MACE-MPA-0 (machine-learned potential) run on Ba6AlGa3Ge2Si2 (P1, #1) finished: unit cell volume = 434.8 Å³, number of formula units Z = 1
r²SCAN+rVV10 run on Nb3Te (Pm-3n, #223) finished: unit cell volume (8 atoms) = 147.5 Å³